First-principles data

Au2ZnGeTe4 (I-4) | r²SCAN | lowest optical phonon at the zone centre (negative if imaginary) 18.73 cm⁻¹ | mean lattice thermal conductivity at 300 K 0.339 W/(m K) | lattice thermal conductivity across the c axis at 300 K 0.340 W/(m K) | mean lattice thermal conductivity at 300 K with a single isotope of each element 0.344 W/(m K)
rhombohedral Cu3GeMg2 (R-3m) | PBEsol | lowest optical phonon at the zone centre (negative if imaginary) 97.52 cm⁻¹ | resistivity from phonons at 300 K (in the basal plane) 8.557 μΩ cm | resistivity from phonons at 300 K (along c) 7.430 μΩ cm | electron-phonon coupling constant λ 0.267 | electrons' mean free path at 300 K 16.09 nm
Mg2Pd3Sb (P-3m1) | PBEsol | lowest optical phonon at the zone centre (negative if imaginary) 73.05 cm⁻¹ | resistivity from phonons at 300 K (in the basal plane) 18.62 μΩ cm | resistivity from phonons at 300 K (along c) 17.39 μΩ cm | electron-phonon coupling constant λ 0.482 | electrons' mean free path at 300 K 7.328 nm
Rh4NiAu (P4/mmm) | GAM | lowest optical phonon at the zone centre (negative if imaginary) 57.54 cm⁻¹
Mn (R-3m), -2% biaxial strain in the (0001) plane | PBEsol | lowest optical phonon at the zone centre (negative if imaginary) 148.4 cm⁻¹
tetragonal AuIrSn4 (P4/mmm) | PET-OMat-S (machine-learned potential) | lowest optical phonon at the zone centre (negative if imaginary) 58.79 cm⁻¹
tetragonal AgNiSn (P42/mmc) | HSE06 | lowest optical phonon at the zone centre (negative if imaginary) 34.81 cm⁻¹